DFT results

* silicon-tellurium-selenium glass (48 at.% Si, 20 at.% Te and 32 at.% Se): r2SCAN+rVV10 (remark: a learned potential made the glass) ρ 3.551 g/cm³, Young's modulus 25.618 GPa, mean coordination 2.957, average nearest-neighbor bond length 2.382 Å, energy of formation from the elements -0.136 eV per atom